1. intermetallic TaW5Mo4 [P4/mmm]: r2SCAN density of states N(E) averaged over approximately E_F ± 0.4 eV 0.470 states/eV per atom
2. Ta2Sn2S7Se [P3m1], at 0.5 GPa: r²SCAN+D3(BJ)-ATM+SOC density of states N(E) averaged over approximately E_F ± 0.4 eV 0.304 states/eV per atom
3. silver lead oxide Ag5Pb2O6 [P-31m], neutral Ag vacancy (V_{Ag}) (6-fold site), 26-atom cell: PBEsol density of states N(E) averaged over approximately E_F ± 0.4 eV 0.086 states/eV per atom
4. Ti3Ni4 [R-3], Pt substituting for Ni (8-fold site), 1 in 16: HSE06 density of states N(E) averaged over approximately E_F ± 0.4 eV 0.499 states/eV per atom